First-principles data

compound; space group; case; theory; longest distance from Al to its first shell of neighbours [Å]; strain normal to the (001) plane [%]
ScInAl2N4; C2/m; +1% biaxial strain in the (001) plane; DFT-r2SCAN; 2.134; -0.680